[DFT (r2SCAN)] Ti2Ta2C3 in C2/m: G = 142 GPa, modulus of elasticity in tension = 355 GPa, Poisson's ratio = 0.25, D_calc = 9.82 g/cm³, K = 231 GPa, Ranganathan–Ostoja-Starzewski anisotropy index = 0.20
[r2SCAN + SOC] Cd2ZnSe3 in Imm2, electrons: absolute Seebeck coefficient S(T = 600 K) at doping level N = 1e+18 cm⁻³ = -303 μV/K, absolute Seebeck coefficient S(T = 600 K) at doping level N = 1e+19 cm⁻³ = -131 μV/K
[DFT (r2SCAN)] X2-Sc2SiO5 in C2/c: Sc RMS displacement per axis at 298 K = 0.070 angstrom, Si RMS displacement per axis at 298 K = 0.060 angstrom, O RMS displacement per axis at 298 K = 0.084 angstrom
[DFT (r2SCAN)] BaMg2Ti2O7 in Imm2, No. 44: band gap pressure coefficient = -25.2 meV/GPa, calculated bandgap volume deformation potential α_V = 3.03 eV, K = 121 GPa
[r2SCAN+rVV10 shifted to the HSE06 gap] C4H3KO4 in Pbcm, No. 57: photon energy at which the direct absorption coefficient reaches 1 μm⁻¹ = 4.87 eV, calculated E_onset − E_g = 0.15 eV, photon energy at which the direct absorption coefficient reaches 10 μm⁻¹ = 5.30 eV, 589 nm absorption coefficient due to k-conserving transitions = 0.00 per μm, maximum theoretical PV efficiency for a 0.5-micrometer-thick absorber (direct absorption only) = 0.0 %
[PET-OMAD-S (machine-learned potential)] AuCuZn4 in C2/m, No. 12: ΔH_f = -0.15 eV per atom
[HISS+SOC] Sc3AlO in Pm-3m, No. 221, on the lattice of Sc3GaO: calculated bandgap energy = 0.00 eV
[DFT (r2SCAN)] strontium orthogermanate in I4/mmm, No. 139: volume per atom = 13.0 Å³/atom
[r2SCAN+U] BaNiO2 in Cmcm, No. 63: K_0 = 85 GPa
[DFT (r2SCAN)] niobium(IV) oxide in C2, No. 5: real part of the dielectric function at 633 nm = 5.1, imaginary part of the dielectric constant at a wavelength of 633 nm = 4.1
[hybrid DFT (HSE06)] Bi3ZrNbO9 in P2_1, No. 4: calculated direct band gap = 4.26 eV, calculated E_g^SOC = 3.64 eV, calculated minimum direct band gap with spin-orbit coupling = 3.80 eV
[hybrid DFT (HSE06)] MnGa2F6 in C2/c, No. 15, (010) slab, terminated by 2 F, with 2 F beneath, from the bulk band edges: surface EA = 3.89 eV